DFT results

- La2NiP (space group Pnma): HSE06 cell volume per atom 23.5 Å³ per atom
- Ag2Fe2O5Se2Sr3 (space group I4/mmm, No. 139): r2SCAN and PBEsol+U clamped-ion dielectric permittivity ε(∞) 7.47, ε_ionic 20.8, refractive index (RI) 2.73, birefringence δ 0.023, sub-bandgap reflectance 0.216, electronic polarizability αe 36.8 Å³ per formula unit
- Cd2NaPt (space group Fm-3m, No. 225): r2SCAN density of states at the Fermi level with spin-orbit coupling 0.34 per eV per atom
- Ge4PrRh6 (space group P-6m2, No. 187): r2SCAN mean Pr Bader volume 18.7 Å3, mean Rh Bader volume 16.7 Å3, mean Ge Bader volume 13.4 Å3
- vertical GaTe/ZrNI heterostructure of monolayers: r2SCAN+rVV10 Eb 13.0 meV Å⁻², d_interlayer 3.78 Å, interfacial dipole shift 0.0713 eV
- CaCu4Mg2(100) surface (space group I4/mmm, No. 139), 9.9-Å-thick slab: r2SCAN (remark: doubtful) electronic DOS in a window of about ±0.2 eV centered on the Fermi energy 0.427 states/eV per atom
- As7In32P24Ru (space group P1, No. 1): r2SCAN+rVV10 (remark: the magnetic order is undecided) highest magnetic moment on any atom 0.93 μ_B, saturation magnetization 0.01 T, energy by which FM order is favored over the best competing order 0.0 meV per magnetic atom
- Pt2Si (space group P31m, No. 157), Zn-on-Pt substitution (Zn_Pt) (4-fold site), sublattice concentration 1/18: SevenNet-l3i5 (machine-learned potential) energy of substitution 0.83 eV